hexagonal Ga(IO3)3 (P63), zinc-on-gallium substitution | r2SCAN with HSE06 band edges (remark: further charges may be stable) | full width at half maximum of the emission band at 300 K for electron capture at charge 0: 0.61 eV
Ba2GeSb4S10 (P42/mbc), Sb on Ge's site | r2SCAN+rVV10 with HSE06 band edges | PL band width W(300 K) for hole capture by the -1 state: 0.39 eV
CuAlTeSe (Cc), Si on Al's site | r2SCAN with HSE06 band edges | PL band width W(300 K) for hole capture by the 0 state: 0.31 eV
Ba3W2O9 (R-3m), O vacancy, site 18h at 0.16 0.84 0.56 | r2SCAN with HSE06 band edges (remark: further charges may be stable; By its imaginary polar vibration the perfect crystal would distort at 0 K, and these numbers are for the undistorted form) | PL band width W(300 K) for hole capture by the +1 state: 0.73 eV
orthorhombic BaSiN2 (Cmce), missing silicon atom | r2SCAN with HSE06 band edges | PL band width W(300 K) for hole capture by the -4 state: 0.48 eV
monoclinic ordered Ca3BiAs0.5P0.5 (P21/c), cobalt-on-calcium substitution, crystallographic site 4e, x/a = 0.14, y/b = 0.04, z/c = 0.25 | r2SCAN+rVV10 with HSE06 band edges | PL band width W(300 K) for hole capture by the -1 state: 0.28 eV
hexagonal La2O3 (P-3m1), interstitial La | r2SCAN with HSE06 band edges (remark: further charges may be stable) | PL band width W(300 K) for hole capture by the +2 state: 0.48 eV
spinel ZnGa2O4, nitrogen-on-oxygen substitution | r2SCAN with HSE06 band edges | full width at half maximum of the emission band at 300 K for electron capture at charge 0: 0.64 eV
monoclinic YSbS3 (P21/m), tellurium-on-antimony substitution | r2SCAN+rVV10 with HSE06 band edges (remark: further charges may be stable) | PL band width W(300 K) for hole capture by the -1 state: 0.34 eV